Computed values

We ran r2SCAN on 3R-molybdenum sulfide selenide (No. 160) and found that its fixed-lattice dE_CBM/dT at 300 K is -0.18 meV/K, its zero-point shift ΔE_CBM excluding lattice expansion is -32 meV and its CBM renormalization at 300 K without thermal expansion is -66 meV.
When scheelite-type calcium molybdate is calculated with r2SCAN, the fixed-lattice dE_CBM/dT at 300 K is -0.44 meV/K, the zero-point shift ΔE_CBM excluding lattice expansion is -331 meV and the CBM renormalization at 300 K without thermal expansion is -398 meV.
We ran r2SCAN on CuInTeS (Cc) and found that its fixed-lattice dE_CBM/dT at 300 K is -0.14 meV/K, its zero-point shift ΔE_CBM excluding lattice expansion is -17 meV and its CBM renormalization at 300 K without thermal expansion is -49 meV.
We ran r2SCAN on gallium phosphide and found that its valence band edge slope dE_v/dT at 300 K with fixed lattice parameters is 0.14 meV/K, its ZPR_v at fixed lattice constants is 31 meV and its valence band edge shift at 300 K (fixed lattice) is 58 meV.
When monoclinic MgSiAsP (No. 9) is calculated with r2SCAN, the valence band edge slope dE_v/dT at 300 K with fixed lattice parameters is 0.19 meV/K, the ZPR_v at fixed lattice constants is 41 meV and the valence band edge shift at 300 K (fixed lattice) is 78 meV.
When high-pressure clinoenstatite (magnesium metasilicate) (No. 15) is calculated with r2SCAN, the valence band edge slope dE_v/dT at 300 K with fixed lattice parameters is 0.44 meV/K, the ZPR_v at fixed lattice constants is 484 meV and the valence band edge shift at 300 K (fixed lattice) is 544 meV.
When Cd4TeSe3 (Pmm2) is calculated with r2SCAN, the valence band edge slope dE_v/dT at 300 K with fixed lattice parameters is 0.23 meV/K, the ZPR_v at fixed lattice constants is 32 meV and the valence band edge shift at 300 K (fixed lattice) is 87 meV.
When beta-strontium cyanamide is calculated with r2SCAN, the valence band edge slope dE_v/dT at 300 K with fixed lattice parameters is 0.62 meV/K, the ZPR_v at fixed lattice constants is 214 meV and the valence band edge shift at 300 K (fixed lattice) is 339 meV.